Calculated properties

PdWNbZr in Immm, no. 71, -1% uniaxial deformation along [010]
functional: r²SCAN
V/N: 17.3 Å3/atom

V4CrMnO12 in P1, no. 1
functional: HSE06
calculated energy band gap: 1.46 eV

CrLaSbO6 in Cc, no. 9
functional: r2SCAN+U
bulk modulus: 143 GPa

Rh2MnNa2S6 in C2/m, no. 12
functional: r²SCAN
calculated lowest direct bandgap: 1.01 eV